First-principles data

Sc2Y2Al3N7 (space group Cm)
functional: GGA-PBEsol
unit cell volume (Z = 2): 319.2 Å³
volume per atom: 11.40 Å³

MnFeAs (space group P-62m)
functional: GGA-PBE
unit cell volume: 118.0 Å³
number of formula units Z: 3

InGa<sub>5</sub>N<sub>6</sub> (indium gallium nitride) (space group R3, No. 146)
functional: GFN1-xTB (tight binding)
unit cell volume (hexagonal axes, 36 atoms): 488.0 Å³

Pb<sub>5</sub>S<sub>2</sub>SeTe<sub>2</sub> (space group C2/m, No. 12)
functional: GGA-PBEsol
unit cell volume: 582.5 Å³
number of formula units Z: 2

TiTaMnFe intermetallic (space group P4mm, No. 99)
functional: r²SCAN
unit cell volume (Z = 1): 54.08 Å³

CHf<sub>2</sub>Sb (space group R-3m, No. 166)
functional: PET-MAD-S 1.6 (machine-learned potential)
unit cell volume (hexagonal axes, Z = 3): 207.4 Å³

LaZrCo<sub>2</sub>Si<sub>2</sub> (lanthanum zirconium cobalt silicide) (space group P-3m1, No. 164)
functional: GGA-PBEsol
unit cell volume: 103.3 Å³
number of formula units Z: 1

ordered Mo<sub>0.5</sub>W<sub>0.5</sub>ZrS<sub>4</sub> (space group P3m1, No. 156)
functional: HSE06+D3(BJ)
unit cell volume: 225.6 Å³
number of atoms in the cell: 12

A15 SiV<sub>3</sub>
functional: r²SCAN
unit cell volume: 102.7 Å³
number of atoms in the cell: 8

NbPt intermetallic (space group Amm2, No. 38)
functional: SCAN+rVV10
unit cell volume (12 atoms): 193.7 Å³
volume per atom: 16.14 Å³

Mg<sub>5</sub>OTe<sub>4</sub> (space group I-4m2, No. 119)
functional: r2SCAN+D3(BJ)
unit cell volume: 532.1 Å³
number of atoms in the cell: 20

PbTaF7 (space group C2/c)
functional: r²SCAN
unit cell volume (Z = 4): 628.6 Å³

Mn<sub>2</sub>As (manganese arsenide) (space group P4/nmm, No. 129)
functional: HSE
unit cell volume (Z = 2): 106.7 Å³

LuPt<sub>2</sub>BeSi (lutetium platinum beryllium silicide) (space group P4/nmm, No. 129)
functional: r²SCAN
unit cell volume (Z = 2): 156.2 Å³

Zn<sub>2</sub>TaN<sub>3</sub> (zinc tantalum nitride) (space group Cmc2<sub>1</sub>, No. 36)
functional: GGA-PBEsol
unit cell volume (24 atoms): 298.3 Å³
volume per atom: 12.43 Å³

Ta5Zn (space group P-62m)
functional: HSE
unit cell volume: 107.4 Å³
number of atoms in the cell: 6

Rh2CuAl (space group Fm-3m)
functional: HSE
unit cell volume (16 atoms): 207.0 Å³

ordered Mg<sub>2</sub>Sn<sub>0.5</sub>Si<sub>0.5</sub>O<sub>4</sub> (space group P3m1, No. 156)
functional: revPBE
unit cell volume: 170.1 Å³
number of atoms in the cell: 14

Sc<sub>2</sub>GaSi<sub>2</sub> (scandium gallium silicide) (space group P4/mbm, No. 127)
functional: GGA-PBEsol
unit cell volume: 169.1 Å³
number of formula units Z: 2
volume per atom: 16.91 Å³

C<sub>7</sub>Si (space group P-43m, No. 215)
functional: PET-OMAD-S+D3(BJ) (machine-learned potential)
unit cell volume (Z = 1): 53.78 Å³

In<sub>2</sub>YAlN<sub>4</sub> (indium yttrium aluminum nitride) (space group P3m1, No. 156)
functional: PET-OMAD-S (machine-learned potential)
unit cell volume: 118.4 Å³
number of formula units Z: 1
volume per atom: 14.80 Å³

Ag2Cu3 (space group P4/mmm)
functional: MEAM (force field)
unit cell volume: 137.9 Å³
number of atoms in the cell: 10

Sc<sub>2</sub>As (scandium arsenide) (space group P4/nmm, No. 129)
functional: r²SCAN
unit cell volume: 118.8 Å³
number of atoms in the cell: 6

C3I3N3 (space group R-3c)
functional: rVV10
unit cell volume (hexagonal axes): 1154 Å³
number of atoms in the cell: 54